compound & space group & case & theory & remark & result \\
\hline
Hg$_{2}$S$_{2}$Te$_{3}$Zn$_{3}$ & R3m & +1.5% shear strain between [1-100] and [11-20] & Stillinger-Weber (force field) & - & lowest q = 0 optical phonon frequency ν$_{opt}$ (minus sign if imaginary) 28.60 1/cm \\
KO$_{2}$Tl & R$\bar{3}$m & $\mathrm{K_{Tl}}$ defect & DD-RSH-CAM & further charges may be stable & E(-1/-2) - E$_{VBM}$ 2.18 eV; E$_{CBM}$ - E(-1/-2) 0.82 eV \\
AsS5F & P1 & - & r2SCAN+rVV10 and r2SCAN & signs depend on the cell's orientation & piezo constant e21 0.01 C/m²; piezo constant e22 -0.11 C/m²; piezo constant e23 -0.02 C/m²; piezo constant e24 -0.06 C/m²; piezo constant e25 0.01 C/m²; piezo constant e26 0.06 C/m² \\
MgSeTe (Te fraction 0.1875)/AlPSb (Sb fraction 0.875) heterojunction on GaSb(110) & - & - & HSE06 + spin-orbit coupling & this method failed a lab check: barrier for electrons & conduction band discontinuity ΔE$_{c}$ (positive if higher in AlP$_{0.125}$Sb$_{0.875}$) 0.322 eV \\